DFT results

SrY2O4 (Pnma) by r²SCAN+rVV10 -> E_f -3.69 eV per atom